DFT results

| Formula | Symmetry | Theory | Result |
|---|---|---|---|
| Cs10Fe2O3Te5 | P-3m1 | r2SCAN+rVV10 | unit cell volume (20 atoms) 878.6 Å³ |
| BaCu2As2 | P-3m1 | GGA-PBEsol | unit cell volume (5 atoms) 106.9 Å³ |
| CSbO3 | R-3m | HSE06+D3 | unit cell volume (hexagonal axes) 395.3 Å³; number of formula units Z 6; volume per atom 13.18 Å³ |
| MgZnO2 | P3m1 | SevenNet-l3i5 (machine-learned potential) | unit cell volume 49.31 Å³; number of formula units Z 1; volume per atom 12.33 Å³ |
| Mg2V2C | P-3m1 | DFT-LDA | unit cell volume 71.35 Å³; number of formula units Z 1 |
| Li2CuSiO4 | I-42m | GGA-PBE | unit cell volume (Z = 2) 165.8 Å³ |
| L12 ZrPt3 | - | r²SCAN | unit cell volume (4 atoms) 65.04 Å³; volume per atom 16.26 Å³ |
| half-Heusler YNiBi | F-43m | DFT-LDA | unit cell volume (Z = 4) 251.9 Å³ |
| PtV2Te3 | Cm | r2SCAN+rVV10 | unit cell volume (156 atoms) 3526 Å³ |
| Y2ScCu | P4mm | PET-OMat-S (machine-learned potential) | unit cell volume (Z = 1) 98.85 Å³; volume per atom 24.71 Å³ |
| cubic perovskite CsHgF3 | - | WC | unit cell volume (Z = 1) 96.22 Å³ |
| HgGeSe | P3m1 | r2SCAN+rVV10 | unit cell volume (3 atoms) 81.96 Å³ |
| Na2SnBi5 | I4/mmm | WC | unit cell volume 472.1 Å³; number of formula units Z 2 |
| MgCoGa4 | I4/mcm | GGA-PBE | unit cell volume (24 atoms) 403.9 Å³ |
| Ho2AgBiO6 | R3 | r²SCAN | unit cell volume (hexagonal axes) 438.0 Å³; number of formula units Z 3 |
| Hf2TaN4 | C2/m | r²SCAN | unit cell volume 173.5 Å³; number of formula units Z 2 |
| magnesium metasilicate ilmenite | - | PW91 | unit cell volume (hexagonal axes) 270.7 Å³; number of atoms in the cell 30 |
| B2 LaHg | - | r²SCAN | unit cell volume (2 atoms) 59.14 Å³ |
| LiLaNi | Cmcm | r²SCAN | unit cell volume (12 atoms) 275.8 Å³; volume per atom 22.98 Å³ |
| In2CrVO6 | R3 | r2SCAN+U | unit cell volume (hexagonal axes) 335.4 Å³; number of atoms in the cell 30; volume per atom 11.18 Å³ |
| TaWSe4 | P-6m2 | rev-vdW-DF2 | unit cell volume 128.0 Å³; number of atoms in the cell 6 |
| Ga2AlAs3 | P3m1 | optB88-vdW | unit cell volume 289.2 Å³; number of atoms in the cell 12 |
| Sr2Mg2Zn3AuGa4 | Cm | MACE-MPA-0 (machine-learned potential) | unit cell volume (24 atoms) 515.2 Å³; volume per atom 21.46 Å³ |
| Ge2SnSSe2 | P-3m1 | AM05 | unit cell volume (Z = 1) 136.9 Å³; volume per atom 22.81 Å³ |
| chromium arsenide (CrAs) | P4/nmm | r2SCAN+rVV10 | unit cell volume 65.96 Å³; number of formula units Z 2; volume per atom 16.49 Å³ |
| ScSeS | C2/m | r²SCAN | unit cell volume (12 atoms) 258.2 Å³; volume per atom 21.52 Å³ |
| HfSn3O8 | C2/m | GGA-PBE | unit cell volume (24 atoms) 302.6 Å³ |
| Ac5Ni2Pd2In | P4/mbm | r²SCAN | unit cell volume (Z = 2) 555.8 Å³; volume per atom 27.79 Å³ |
| TaNO | I41md | r2SCAN+rVV10 | unit cell volume (12 atoms) 155.9 Å³; volume per atom 12.99 Å³ |
| Nb3Ru4Cu | I4/mmm | GGA-PBEsol | unit cell volume 236.0 Å³; number of atoms in the cell 16 |
| Rb2Cd2F4BrCl | I4mm | SevenNet-0 (machine-learned potential) | unit cell volume (Z = 2) 505.4 Å³ |
| Fe5Co3 | Pmmm | r²SCAN | unit cell volume (8 atoms) 91.36 Å³ |